DFT results

HgCu2SiSeTe3 (Cm), +3% biaxial strain in the (100) plane by DFT (PBEsol) -> density of states within about 0.2 eV of the Fermi level 0.037 states/eV per atom, energy relative to the unstrained cell 15.79 meV/atom, mean in-plane stress, positive in tension 3.163 GPa
Pm-3n Mo3Ga(111) on P21/m V2O5(001) by r2SCAN+rVV10 (remark: this method failed a lab check: work of separation) -> work of separation 3.03 J/m²
Nb3S (I-42m) by DFT (r2SCAN) -> electrons per atom (filled shells, Nb 4d) 4.3, band centre from the Fermi level (filled shells, Nb 4d) -2.30 eV, electrons per atom (filled shells, S 3p) 4.2, band centre from the Fermi level (filled shells, S 3p) -6.70 eV
InPdTi (P63/mmc) by DFT (r2SCAN) -> electrons per atom (filled shells, Ti 3d) 2.8, band centre from the Fermi level (filled shells, Ti 3d) -1.62 eV, electrons per atom (filled shells, Pd 4d) 9.3, band centre from the Fermi level (filled shells, Pd 4d) -3.62 eV, electrons per atom (filled shells, In 5s) 1.2, band centre from the Fermi level (filled shells, In 5s) -6.34 eV
Sc2InGaN4 (R-3m) by DFT (PBEsol) -> bulk modulus 206 GPa
Ga4Cu3La2Ge (P-4m2) by DFT (r2SCAN) -> plasma frequency 4.53 eV, rms Fermi velocity 6.22 ×10⁵ m/s, resistivity times mean free path 15.8 ×10⁻¹⁶ Ω m², lowest plasma frequency 3.08 eV, highest plasma frequency 5.11 eV, resistivity times mean free path along best axis 12.7 ×10⁻¹⁶ Ω m²
ReCsCl4 (Ama2) by r2SCAN+rVV10 -> shear modulus 7.2 GPa, Young's modulus 19.0 GPa, Poisson ratio 0.32, density 4.42 g/cm³, hydrostatic bulk modulus 17.8 GPa, universal anisotropy index 0.14
pseudobrookite Ti2CoO5 by DFT (PBEsol) -> formation energy -2.5 eV/atom
Rb3MnO3 (P21/c) by r2SCAN+U -> volume 20 Å³/atom
Rh5CoW2 (Amm2) by DFT (r2SCAN) -> magnetisation 0.18 T, spin polarisation at Fermi level -29 %
BiSr2SbS5 (Cmc21) by r2SCAN+rVV10 -> distance to the next valence band 1.08 eV
Ta2Cr2C3 (R-3m), (10-14) surface by DFT (r2SCAN) -> work function 3.8 eV
PbMg2 (Fm-3m) by DFT (r2SCAN) -> bulk over shear modulus 1.28, longitudinal sound speed 4.01 km/s, transverse sound speed 2.48 km/s, mean sound speed 2.74 km/s, Debye temperature 273 K, minimum lattice thermal conductivity 0.56 W/(m K) [experiment: Debye temperature 244 K]
IrAcNa2H8 (P-3m1) by DFT (r2SCAN) -> energy above hull 31 meV/atom, cohesive energy 3.15 eV/atom, density 5.70 g/cm³, formation energy with spin-orbit coupling -0.522 eV/atom
PdIrLa (Imma) by DFT (r2SCAN) -> nearest neighbours (Pd–Pd) 2.71 Å, nearest neighbours (Ir–Ir) 2.74 Å, nearest neighbours (La–Ir) 3.20 Å
InK3F6 (I4/m) by PET-MAD-S 1.6+D3(BJ) (machine-learned potential) -> formation energy -3.0 eV/atom
InSeO3F (P-1) by DFT (r2SCAN) -> elastic constant (C11) 155 GPa, elastic constant (C12) -0.8 GPa, elastic constant (C13) 12.9 GPa, elastic constant (C22) 99.6 GPa, elastic constant (C23) 22.4 GPa, elastic constant (C33) 127 GPa
InCuCsP6O18 (P-1) by r2SCAN+U -> Curie Weiss temperature -1.5 K
InNa2CsBr6 (R3) by r2SCAN+rVV10 -> mean Bader charge (Cs) 0.86 e, mean Bader charge (Na) 0.88 e, mean Bader charge (In) 1.54 e, mean Bader charge (Br) -0.69 e
Sr3ZnSb2O9 (P-3m1) by DFT (r2SCAN) -> shear modulus 78.6 GPa, Young's modulus 201 GPa, Poisson ratio 0.28, density 6.18 g/cm³, hydrostatic bulk modulus 151 GPa, universal anisotropy index 0.19
SnCu2Br6 (R-3) by rVV10 -> elastic constant C44 5.06 GPa, Poisson's ratio (Hill average) 0.311
RhCoAgF6 (P312) by PBEsol+DMFT -> largest lasting moment of a d shell in the paramagnet 2.930 μB, largest instantaneous moment of a d shell 2.942 μB
Mo3Ta4 (C2/m) by DFT (r2SCAN) -> resistivity times mean free path along worst axis 13.1 ×10⁻¹⁶ Ω m²
Rh2BiSe2 (P21/m) by DFT (r2SCAN) -> field gradient Vzz (Bi) 47.1 ×10²¹ V/m², field gradient's asymmetry (Bi) 0.26, quadrupole coupling size (Bi) 481 MHz, highest NQR line (Bi) 79.7 MHz
RuScSrO6 (P312) by DFT (r2SCAN) -> theoretical whole band gap of the insulating spin 1.28 eV
Ta4O5 (Cmmm) by DFT (r2SCAN) -> volume 12 Å³/atom
TiHf2S6 (C2/m), at 300 K by r2SCAN+rVV10 -> median speed (heat carriers along the worst direction) 1.7 km/s, median lifetime (heat carriers along the worst direction) 57 ps
MgBa2F6 (I4/mmm) by DFT (r2SCAN) -> hole mass (in the ab plane) 3.2 m_e
Zr3TiSSe7 (P3m1), +0.5% biaxial strain in the (0001) plane by DFT-LDA -> volume 23 Å³/atom
Cr3Pd12Au (P4/mmm) by DFT (r2SCAN) -> largest spin moment within a sphere 3.44 μB
Al4Ni2Sc5 (Pbam) by DFT (r2SCAN) -> width of hyperbolic range 0.00 eV, mean interband ε2 from 800 to 2500 nm 34
Ga3IrBa4 (Pmm2) by DFT (r2SCAN) -> interband ε2 (3 eV) 8.3, interband ε2 (5 eV) 4.9